Simulation summary

GGA-PBE gives Y2RhAu [Fm-3m] a conventional cell volume of 349.4 Å³ and a number of atoms in the cell of 16. r²SCAN-L predicts that TiAg [Pm-3m] has a conventional cell volume of 35.43 Å³ and a number of formula units Z of 1. HSE predicts that Ba3Nb2O8 [C2/c] has a conventional cell volume of 909.5 Å³ and a number of formula units Z of 4. r²SCAN predicts that TlTm2CuS4 [Cmcm] has a conventional cell volume (Z = 4) of 710.4 Å³ and a volume per atom of 22.20 Å³. r²SCAN+SOC gives MgZnCdGe3As6 [P1] a conventional cell volume (Z = 1) of 289.8 Å³ and a volume per atom of 24.15 Å³. LDA predicts that In2PbC [P6_3/mmc] has a conventional cell volume of 159.4 Å³, a number of atoms in the cell of 8 and a volume per atom of 19.93 Å³. MACE-MPA-0 (machine-learned potential) gives β-cristobalite-like carbon dioxide a conventional cell volume of 96.48 Å³ and a number of atoms in the cell of 12. GGA-PBEsol predicts that TaMoCN [P-6m2] has a conventional cell volume (Z = 1) of 48.44 Å³.